compound	space group	functional	colour CIELAB (L*)	colour CIELAB (a*)	colour CIELAB (b*)	colour CIELAB (C*)
CaLa2Pd4As4	Pmmm	r2SCAN	70	1	-3	4
monoclinic Pd8In2Sn	C2/m, no. 12	r2SCAN	80	1	5	5
cubic Ni2CoAl	F-43m, no. 216	r2SCAN	80	5	4	6
monoclinic AgAuSn2	P2_1/m, no. 11	r2SCAN	89	-2	3	4
monoclinic La4GeAsS2	P2/m, no. 10	r2SCAN+rVV10	59	2	-4	4
orthorhombic Y6RhAu5	Immm, no. 71	r2SCAN	67	6	5	8
monoclinic Ag8Zn2Ga	C2/m, no. 12	r2SCAN	91	2	7	7
Sr2RhPdSn4	Amm2	r2SCAN	71	2	-2	2